crystal & space group & method & result \\
\hline
LiPbSi & P63/mmc & MACE-MPA-0 (machine-learned potential) & unit cell volume 130.2 Å³; number of atoms in the cell 6 \\
YNiAs2 & P4/nmm & DFT-r2SCAN & unit cell volume 146.1 Å³; number of atoms in the cell 8 \\
Cu3O & P6322 & DFT-PBEsol & unit cell volume (8 atoms) 87.91 Å³; volume per atom 10.99 Å³ \\
orthorhombic ruthenium diboride & - & DFT-r2SCAN & conventional cell volume 53.86 Å³; number of formula units Z 2 \\
PtSn$_{2}$Nb$_{2}$S$_{10}$ & No. 8 & rVV10 & unit-cell volume (Z = 2) 674.6 Å³ \\
monticellite (CaMgSiO4) & Pnma & r2SCANh & unit-cell volume 338.0 Å³; number of atoms in the cell 28 \\
CuAl & No. 51 & DFT-r2SCAN & unit cell volume (4 atoms) 51.80 Å³ \\
LiHgSeH & R-3m & DFT-r2SCAN & cell volume V (hexagonal axes) 446.0 Å³; number of atoms in the cell 24 \\
BaAlGaSiSe$_{6}$ & No. 1 & DFT-r2SCAN & volume of the conventional unit cell 269.0 Å³; number of formula units Z 1 \\
AlB2-type YB2 & P6/mmm & optB88-vdW & unit cell volume 36.44 Å³; number of atoms in the cell 3 \\
WCoFe6 & Fmmm & PET-OMat-S (machine-learned potential) & conventional cell volume 367.4 Å³; number of formula units Z 4 \\
La$_{4}$Sn$_{2}$ICl$_{3}$ & No. 156 & r2SCAN+rVV10 & unit-cell volume 330.2 Å³; number of formula units Z 1 \\